Simulation summary

## rhombohedral CdZnS2 (R3m)
GGA-PBE results
cell volume V (hexagonal axes): 275.2 Å³
number of formula units Z: 3

## cubic MnFe7 (Im-3m)
r²SCAN results
cell volume V (Z = 2): 193.9 Å³

## hexagonal ZrCrN2 (P-6m2)
AM05 results
cell volume V (Z = 1): 40.02 Å³
volume per atom: 10.01 Å³

## CsK(BH4)2 (R-3m)
r²SCAN results
cell volume V (hexagonal axes): 505.1 Å³
number of formula units Z: 3

## tetragonal LaPt2Ge2 (I4/mmm)
r²SCAN results
cell volume V (10 atoms): 196.9 Å³
volume per atom: 19.69 Å³

## ZrSnBr6 (R-3)
r2SCAN+rVV10 results
cell volume V (hexagonal axes, Z = 3): 756.2 Å³
volume per atom: 31.51 Å³

## TaVGe2 (P21)
r²SCAN results
cell volume V: 1245 Å³
number of atoms in the cell: 80

## AgCa2GaTe4 (I-42m)
MACE-MPA-0 (machine-learned potential) results
cell volume V: 618.2 Å³
number of formula units Z: 2

## trigonal La4Lu2O9 (P-3m1)
MACE-MPA-0 (machine-learned potential) results
cell volume V: 228.1 Å³
number of formula units Z: 1

## AgAl (P-6m2)
PET-OMat-S (machine-learned potential) results
cell volume V: 33.66 Å³
number of formula units Z: 1
volume per atom: 16.83 Å³

## Ba3FeAuO4 (I4/mcm)
r²SCAN results
cell volume V: 716.8 Å³
number of atoms in the cell: 36

## trigonal NaSrLaF6 (P3)
r²SCAN results
cell volume V (9 atoms): 127.1 Å³

## NbIr3 (Pm-3m)
RPBE results
cell volume V (4 atoms): 60.98 Å³

## cubic Sr2ScNbO6 (Fm-3m)
N12 results
cell volume V: 518.4 Å³
number of atoms in the cell: 40

## orthorhombic In2AlP3 (C222_1)
r²SCAN results
cell volume V (Z = 4): 571.9 Å³

## VOBr2 (Immm)
r2SCAN+rVV10 results
cell volume V (8 atoms): 165.8 Å³